Computed values

Cu3SbTe4 [I-42m, tetragonal] by r2SCAN+rVV10 => Cu 3d projected DOS at the Fermi level (states/eV per Cu atom) 0.14, Sb 5s projected DOS at the Fermi level (states/eV per Sb atom) 0.13, Sb 5p projected DOS at the Fermi level (states/eV per Sb atom) 0.060, Te 5s projected DOS at the Fermi level (states/eV per Te atom) 0.008, Te 5p projected DOS at the Fermi level (states/eV per Te atom) 0.33
GeO2 [C2/c] by r2SCAN shifted to the HSE06 gap => direct absorption edge (α = 1 μm⁻¹) 6.11 eV, computed absorption onset relative to the band gap 0.56 eV, direct absorption edge (α = 10 μm⁻¹) 6.50 eV, coefficient of direct absorption for 589 nm light 0.00 per μm, ideal solar cell efficiency for a 0.5 μm thick absorber with direct absorption only 0.0 %
Ta4GaGeC2 [P-6m2, hexagonal], (11-20) surface plane, 4.7 Å thick by r2SCAN+SOC (remark: doubtful: it includes the strain energy of another functional's geometry) => surface energy 2.45 J/m^2
Y2BiRuO8 [Cmmm, orthorhombic] by r2SCAN => AFM–PM transition temperature T_N 18 K, T_MF 23 K, Curie-Weiss temperature θ_CW -17 K, width of the magnon spectrum 13 meV, largest spin-wave velocity 7.4 km/s, min. magnon speed 4.7 km/s